Computed values

hybrid DFT (HSE06) gives a F dopant on a S site in Zn₂MgS₃ (No. 44) (site 2b at 0 0.5 0.23) a (+/−) defect level above the top of the valence band of 2.89 eV and a (+/−) defect level below the bottom of the conduction band of 0.80 eV. PBE0 predicts that a Nb dopant on a Hf site paired with an Al dopant on a Hf site in monoclinic hafnium oxide has a (+/0) defect level above the top of the valence band of 1.00 eV, a (0/−) defect level above the top of the valence band of 4.49 eV and a (−/2−) defect level above the top of the valence band of 5.09 eV. DD-RSH-CAM gives interstitial H in Al₂MgSe₄ (No. 166) a (+/−) defect level above the top of the valence band of 1.41 eV and a (+/−) defect level below the bottom of the conduction band of 1.27 eV. r2SCAN+rVV10 with HSE06 band edges gives a C dopant on an As site in orthorhombic silicon diarsenide (No. 55) (site 4h at 0.05 0.89 0.5) a (0/−) defect level above the top of the valence band of 0.31 eV and a (0/−) defect level below the bottom of the conduction band of 1.19 eV. r2SCAN with HSE06 band edges gives a C-on-N antisite defect in Ho₂Si₄CN₆ (No. 14) (site 4e at 0.46 0.71 0.99) (remark: 4f levels left out) a (+/0) defect level above the top of the valence band of 0.49 eV, a (+/0) defect level below the bottom of the conduction band of 3.93 eV, a (0/−) defect level above the top of the valence band of 1.62 eV and a (0/−) defect level below the bottom of the conduction band of 2.80 eV. r2SCAN with HSE06 band edges predicts that a P interstitial in chalcopyrite cadmium silicon phosphide has a (2+/+) defect level above the top of the valence band of 0.28 eV, a (2+/+) defect level below the bottom of the conduction band of 1.74 eV, a (+/0) defect level above the top of the valence band of 0.84 eV, a (+/0) defect level below the bottom of the conduction band of 1.17 eV, a (0/−) defect level above the top of the valence band of 1.44 eV and a (0/−) defect level below the bottom of the conduction band of 0.57 eV. PBE0 predicts that a Mo dopant on an In site in c-indium oxide has a (3+/2+) defect level above the top of the valence band of 1.98 eV and a (2+/+) defect level above the top of the valence band of 2.69 eV. r2SCAN with HSE06 band edges predicts that an Er dopant on a Ge site in GeAs₂O₄ (No. 14) (remark: 4f levels left out) has a (+/0) defect level above the top of the valence band of 2.18 eV, a (+/0) defect level below the bottom of the conduction band of 1.80 eV, a (0/−) defect level above the top of the valence band of 2.36 eV and a (0/−) defect level below the bottom of the conduction band of 1.62 eV. r2SCAN with HSE06 band edges gives interstitial O in alpha-Al2O3 (R-3c) (remark: further charges may be stable) a (+/0) defect level above the top of the valence band of 1.24 eV, a (+/0) defect level below the bottom of the conduction band of 6.85 eV, a (0/2−) defect level above the top of the valence band of 4.32 eV and a (0/2−) defect level below the bottom of the conduction band of 3.77 eV. hybrid DFT (HSE06) gives a Ga-on-Zn antisite defect in defect chalcopyrite zinc gallium selenide a (+/0) defect level above the top of the valence band of 2.49 eV and a (+/0) defect level below the bottom of the conduction band of 0.03 eV. r2SCAN with HSE06 band edges gives interstitial H in La4Si2O7S3 (I41/amd) a (+/−) defect level above the top of the valence band of 2.51 eV and a (+/−) defect level below the bottom of the conduction band of 1.24 eV. r2SCAN with HSE06 band edges gives Li on Ca's site in CaGe2O5 (Pbam) (remark: further charges may be stable) a (0/−) defect level above the top of the valence band of 1.65 eV and a (0/−) defect level below the bottom of the conduction band of 3.23 eV. hybrid DFT (HSE06) gives interstitial O in BaGe2O5 (Cmce) (remark: further charges may be stable) a (0/2−) defect level above the top of the valence band of 2.32 eV and a (0/2−) defect level below the bottom of the conduction band of 1.59 eV. r2SCAN with HSE06 band edges predicts that an O vacancy defect in Al₂Ga₂As₂O₉ (No. 55) (site 2c at 0 0.5 0) has a (0/−) defect level above the top of the valence band of 4.32 eV, a (0/−) defect level below the bottom of the conduction band of 0.68 eV, a (−/2−) defect level above the top of the valence band of 4.49 eV and a (−/2−) defect level below the bottom of the conduction band of 0.51 eV. hybrid DFT (HSE06) predicts that Mg on La's site in orthorhombic LaScO3 (Pnma) (remark: further charges may be stable) has a (+/−) defect level above the top of the valence band of 0.66 eV and a (+/−) defect level below the bottom of the conduction band of 5.19 eV. hybrid DFT (HSE06) gives a Be vacancy defect paired with a B dopant on a Be site in wurtzite beryllium oxide a (−/3−) defect level above the top of the valence band of 8.34 eV and a (−/3−) defect level below the bottom of the conduction band of 1.24 eV. r2SCAN+rVV10 with HSE06 band edges gives F on Se's site in Mg2CdZnSe4 (I-42m) a (+/−) defect level above the top of the valence band of 2.15 eV and a (+/−) defect level below the bottom of the conduction band of 0.56 eV. hybrid DFT (HSE06) predicts that a Cl dopant on a S site in argyrodite-type TaAg₇S₆ (No. 7) (site 2a at 0.94 0.25 0.36) has a (+/0) defect level above the top of the valence band of 1.67 eV and a (+/0) defect level below the bottom of the conduction band of 0.02 eV. DD-RSH-CAM gives a Se vacancy defect in Cd₄TeSe₃ (No. 160) (site 3a at 0 0 0.56) (remark: further charges may be stable) a (2+/0) defect level above the top of the valence band of 0.92 eV and a (2+/0) defect level below the bottom of the conduction band of 0.39 eV. hybrid DFT (HSE06) predicts that a Sr dopant on an Ag site in cuprite-type silver oxide (remark: further charges may be stable) has a (+/0) defect level above the top of the valence band of 0.99 eV and a (+/0) defect level below the bottom of the conduction band of 0.15 eV. hybrid DFT (HSE06) predicts that Sr on Ag's site in AgBi4F13 (I-4) (remark: further charges may be stable) has a (+/0) defect level above the top of the valence band of 4.82 eV and a (+/0) defect level below the bottom of the conduction band of 0.84 eV. DD-RSH-CAM gives an Ag vacancy defect in SnAg₂BaSe₄ (No. 23) a (0/−) defect level above the top of the valence band of 0.03 eV and a (0/−) defect level below the bottom of the conduction band of 1.26 eV. r2SCAN with HSE06 band edges gives a Ga vacancy defect in Al₃GaN₄ (No. 31) a (2−/3−) defect level above the top of the valence band of 3.20 eV and a (2−/3−) defect level below the bottom of the conduction band of 1.77 eV. DD-RSH-CAM gives Ce on Li's site in Rb2Li2SiO4 (P-1) a (3+/2+) defect level above the top of the valence band of 1.45 eV, a (3+/2+) defect level below the bottom of the conduction band of 6.78 eV, a (2+/+) defect level above the top of the valence band of 5.82 eV, a (2+/+) defect level below the bottom of the conduction band of 2.42 eV, a (+/0) defect level above the top of the valence band of 6.72 eV and a (+/0) defect level below the bottom of the conduction band of 1.51 eV. r2SCAN with HSE06 band edges predicts that a Zn-on-N antisite defect in Zn₄P₆ON₁₂ (No. 217) (remark: further charges may be stable) has a (+/−) defect level above the top of the valence band of 2.85 eV, a (+/−) defect level below the bottom of the conduction band of 1.79 eV and a (−/3−) defect level above the top of the valence band of 4.56 eV. hybrid DFT (HSE06) predicts that a Mg vacancy defect in ZnMg₂O₃ (No. 164) (remark: further charges may be stable) has a (2+/2−) defect level above the top of the valence band of 0.63 eV and a (2+/2−) defect level below the bottom of the conduction band of 4.33 eV. r2SCAN with HSE06 band edges predicts that an O vacancy defect in Cd₂Na₁₄O₉ (No. 147) (site 1a at 0 0 0) (remark: further charges may be stable) has a (2+/+) defect level above the top of the valence band of 1.50 eV, a (2+/+) defect level below the bottom of the conduction band of 1.39 eV, a (+/0) defect level above the top of the valence band of 2.50 eV and a (+/0) defect level below the bottom of the conduction band of 0.38 eV. hybrid DFT (HSE06) gives a S dopant on a C site paired with a N dopant on a C site in 4H-silicon carbide (No. 186) a (3+/2+) defect level above the top of the valence band of 2.01 eV, a (3+/2+) defect level below the bottom of the conduction band of 1.13 eV, a (2+/+) defect level above the top of the valence band of 2.06 eV, a (2+/+) defect level below the bottom of the conduction band of 1.08 eV, a (+/0) defect level above the top of the valence band of 3.07 eV and a (+/0) defect level below the bottom of the conduction band of 0.07 eV. hybrid DFT (HSE06) predicts that Ni on V's site in LaV2O6(IO3) (Pbcm) (site 4c at 0.47 0.25 0) has a (0/2−) defect level above the top of the valence band of 2.03 eV and a (0/2−) defect level below the bottom of the conduction band of 1.93 eV. DD-RSH-CAM gives an In dopant on a Cd site in Cd₄MgTe₅ (No. 160) (site 3a at 0 0 0.2) (remark: further charges may be stable) a (+/−) defect level above the top of the valence band of 2.20 eV and a (+/−) defect level below the bottom of the conduction band of 0.03 eV. r2SCAN+rVV10 with HSE06 band edges predicts that an As dopant on a Se site in B4 magnesium selenide has a (0/−) defect level above the top of the valence band of 1.56 eV and a (0/−) defect level below the bottom of the conduction band of 2.13 eV. DD-RSH-CAM gives an Al interstitial in normal spinel magnesium aluminate (remark: further charges may be stable) a (+/0) defect level above the top of the valence band of 9.21 eV and a (+/0) defect level below the bottom of the conduction band of 0.09 eV.